3R-WS2 was studied in PBE+D3(BJ), where its unit cell volume (hexagonal axes, Z = 3) equals 156.3 Å³ and its volume per atom equals 17.36 Å³. Within r2SCAN meta-GGA, KIrSe2 (R-3m) is found to have a unit cell volume (hexagonal axes, 12 atoms) of 275.2 Å³. GaAlAs2 (P2/m) was studied in PET-OMAD-S (machine-learned potential), where its unit cell volume equals 187.5 Å³ and its number of formula units Z equals 2. YHfZn2 (P4/mmm) was studied in SevenNet-0 (machine-learned potential), where its unit cell volume (4 atoms) equals 80.94 Å³.